First-principles data

[Stillinger-Weber (force field)] ordered ZnS0.75Se0.25 (space group Pmn21): unit cell volume = 332.5 Å³, number of atoms in the cell = 16, volume per atom = 20.78 Å³
[r2SCAN+U] CuTaO3 (space group C2/m): unit cell volume = 550.4 Å³, number of atoms in the cell = 40, volume per atom = 13.76 Å³
[PET-OMAD-S (machine-learned potential)] ZrSiC2 (space group R3m): cell volume (hexagonal axes) = 158.6 Å³, number of formula units Z = 3
[r2SCAN] FeB-type LaSi: volume of the conventional unit cell (Z = 4) = 207.2 Å³
[PBEsol] Ba2Ag (space group I4/mcm): unit cell volume (Z = 4) = 485.3 Å³
[r2SCAN] HoPaAl4 (space group P6/mmm): unit cell volume (Z = 1) = 123.3 Å³
[PBEsol] Pb2MnTeO6 (space group Fm-3m) (remark: not the ground state): unit cell volume = 521.5 Å³, number of atoms in the cell = 40
[r2SCAN+rVV10] SbBr3 (space group P63/mcm): conventional cell volume (8 atoms) = 276.8 Å³